Simulation summary

compound & symmetry & theory & result \\
\hline
SrTiB4 & Cmmm & PET-OMat-S (machine-learned potential) & conventional cell volume (12 atoms) 131.2 Å³ \\
Ca2MgTeO6 & P-1 & DFT (r2SCAN) & cell volume V 260.2 Å³; number of atoms in the cell 20 \\
NbV2Ru6Zn3 & Immm & HSE03 & unit-cell volume (24 atoms) 325.9 Å³ \\
AuZnGa2 & Cmcm & PET-MAD-S 1.6 (machine-learned potential) & volume of the conventional unit cell (16 atoms) 279.9 Å³ \\
RuCo & P2/m & DFT (PBE) & cell volume V 73.52 Å³; number of atoms in the cell 6; volume per atom 12.25 Å³ \\
In2NP & P-3m1 & DFT (r2SCAN) & unit cell volume 67.12 Å³; number of formula units Z 1 \\
ordered HgGe0.5Si0.5As2 & I-4 & r2SCAN+rVV10 & volume of the conventional unit cell (16 atoms) 390.4 Å³ \\
eta-AuSn4 & Ccce & r2SCAN+D3(BJ)+SOC & volume of the unit cell 496.9 Å³; number of atoms in the cell 20 \\
Ra2BaWO6 & Fm-3m & r2SCANh & cell volume 704.4 Å³; number of atoms in the cell 40; volume per atom 17.61 Å³ \\
Ti2Ta2Co & I4/mmm & DFT (r2SCAN) & cell volume 159.8 Å³; number of atoms in the cell 10; volume per atom 15.98 Å³ \\
Ag6TiCl12 & R-3 & r2SCAN+rVV10 & cell volume (hexagonal axes) 1302 Å³; number of formula units Z 3 \\
VWNi2 & P-1 & DFT (r2SCAN) & unit cell volume 990.4 Å³; number of formula units Z 20 \\
In2Al2PAs3 & P-4m2 & DFT (PBEsol) & unit-cell volume (8 atoms) 198.0 Å³ \\
Sn5S3Te2 & R-3m & SevenNet-l3i5 (machine-learned potential) & conventional cell volume (hexagonal axes) 831.6 Å³; number of formula units Z 3; volume per atom 27.72 Å³ \\
NbCoNO & P4/nmm & DFT (r2SCAN) & unit cell volume (8 atoms) 74.66 Å³ \\
LiCo2FeS4 & I-4 & DFT (r2SCAN) & cell volume V 297.0 Å³; number of formula units Z 2; volume per atom 18.56 Å³ \\
AgInSeS & I212121 & hybrid DFT (HSE06) & cell volume (16 atoms) 423.2 Å³ \\
GeBiSb3Te7 & P3m1 & rev-vdW-DF2 & unit cell volume (12 atoms) 383.8 Å³ \\
TiRhCu4 & F-43m & DFT (PBEsol) & unit cell volume (24 atoms) 295.9 Å³ \\
CaSb2 & P21/m & r2SCAN+rVV10 & volume of the conventional unit cell (Z = 2) 172.1 Å³; volume per atom 28.68 Å³ \\
NaLi3H4 & Pm-3m & DFT (r2SCAN) & cell volume V 78.00 Å³; number of formula units Z 1 \\
NaAlGe & P4/nmm & optB88-vdW & cell volume (6 atoms) 128.6 Å³ \\
sodium gallate & R-3m & DFT (r2SCAN) & cell volume (hexagonal axes) 122.4 Å³; number of atoms in the cell 12 \\
BaAuP & Cmcm & r2SCAN+rVV10 & volume of the unit cell 326.8 Å³; number of atoms in the cell 12; volume per atom 27.23 Å³ \\
TaNb4As5 & C2/m & optB88-vdW & volume of the unit cell 375.5 Å³; number of formula units Z 2 \\
double perovskite strontium aluminum niobate & - & r2SCANh & conventional cell volume 468.8 Å³; number of formula units Z 4 \\
BeZnGa6As8 & F-43m & DFT (r2SCAN) & cell volume V 1400 Å³; number of formula units Z 4 \\
Na2LiAg2F5 & Imm2 & DFT (PBE) & unit cell volume (20 atoms) 269.3 Å³ \\
PdIn2Sn2 & P4bm & DFT (r2SCAN) & unit cell volume 241.7 Å³; number of formula units Z 2 \\
MgSn3S2Se2 & R3m & hybrid DFT (HSE06) & volume of the unit cell (hexagonal axes, 24 atoms) 589.1 Å³ \\
Cr3Te2Se2 & C2/m & DFT (PBE) & cell volume (14 atoms) 298.1 Å³ \\
Cu3TaTeS3 & R3m & DFT (r2SCAN) & cell volume V (hexagonal axes, Z = 3) 529.0 Å³ \\